Formula; Space group; Functional; Remark; Result
CuAgHf2; #99; PBEsol; -; "cell volume V 70.41 Å³; number of formula units Z 1"
ZrPtBa3Se3S3; #9; r2SCAN; -; volume of the unit cell (Z = 4) 1250 Å³
Ni2La; #191; PBE; -; conventional cell volume (3 atoms) 58.26 Å³
MgZrIr6Si4; P6/mmm; PET-OMat-S (machine-learned potential); -; volume of the unit cell (12 atoms) 191.5 Å³
AlInS3; #11; r2SCAN+rVV10; -; cell volume V (Z = 2) 219.5 Å³
Ti3BTe; #11; r2SCAN; -; "unit-cell volume 153.2 Å³; number of formula units Z 2"
GaNi4CuSe8; #216; PBEsol; -; "unit cell volume 1026 Å³; number of formula units Z 4"
L10 PdCo; -; mBEEF; not the ground state; unit-cell volume (2 atoms) 26.75 Å³
GaSc5N6; #12; PET-MAD-S 1.6+D3(BJ) (machine-learned potential); -; cell volume V (Z = 2) 260.8 Å³
CaAgMgSi2; I-4m2; HISS; -; unit-cell volume (10 atoms) 199.2 Å³
TiO2; #59; r2SCAN+rVV10; -; "unit cell volume (6 atoms) 65.76 Å³; volume per atom 10.96 Å³"
BiSbO4; #14; r2SCAN; -; "unit cell volume 165.4 Å³; number of atoms in the cell 12"
MoTaS4; #59; LDA; -; "volume of the conventional unit cell 209.5 Å³; number of formula units Z 2"
Ta2CS; #194; r2SCAN+rVV10; -; "unit-cell volume 108.2 Å³; number of atoms in the cell 8; volume per atom 13.53 Å³"
BiCaTe2Br; #12; PBEsol; -; volume of the unit cell (20 atoms) 700.5 Å³
MgZn2SSe2; Cmc21; PET-OMat-S (machine-learned potential); -; "cell volume V 563.7 Å³; number of atoms in the cell 24"
ZnMoO4; P2/c; r2SCAN; -; unit cell volume (12 atoms) 130.8 Å³
Ba12CaAg6; Im-3; r2SCAN; -; unit cell volume (38 atoms) 1790 Å³
InAuSe2; #166; r2SCAN+rVV10; -; "cell volume V (hexagonal axes, 12 atoms) 324.8 Å³; volume per atom 27.07 Å³"
AuHf; #129; MACE-MPA-0 (a learned potential that was trained on PBE), at its own relaxed structure and not DFT's; -; cell volume V (4 atoms) 76.84 Å³
Co2Mo; #194; EAM (force field); -; unit-cell volume (Z = 4) 156.2 Å³
Ni2MoSi2; #139; r2SCAN; -; "conventional cell volume 123.0 Å³; number of atoms in the cell 10"
Li3Ni7; #12; MACE-MPA-0 (machine-learned potential); -; "unit cell volume 221.8 Å³; number of atoms in the cell 20"
zinc-blende CdS; #216; LDA; -; "volume of the conventional unit cell 192.6 Å³; number of atoms in the cell 8; volume per atom 24.08 Å³"
Nb6SiSb; #200; r2SCAN; -; "volume of the unit cell 140.3 Å³; number of formula units Z 1"
CaFeSnP3O12; #161; r2SCAN+U; -; cell volume V (hexagonal axes, 108 atoms) 1422 Å³
SrBaHf2O6; P4/mmm; PET-OMAD-S+D3(BJ) (machine-learned potential); -; "cell volume V 137.9 Å³; number of atoms in the cell 10"
PuAg2Cs3Cl9; #164; r2SCAN+rVV10; -; "unit-cell volume (15 atoms) 447.0 Å³; volume per atom 29.80 Å³"
ordered InTe0.5Se0.5; #160; PBE+D3(BJ); -; volume of the conventional unit cell (hexagonal axes, 12 atoms) 383.7 Å³
BiRbTe2; #166; r2SCAN; -; "unit cell volume (hexagonal axes) 470.3 Å³; number of formula units Z 3"
AlNiPd6; #123; PBEsol; -; "conventional cell volume (8 atoms) 111.2 Å³; volume per atom 13.90 Å³"
Ti2Nb2C3; C2/m; PBEsol; -; "cell volume 164.8 Å³; number of atoms in the cell 14"